When NiV2Te2O10 [P-1] is calculated with r2SCAN+U, the surface V_O formation energy is 2.05 eV.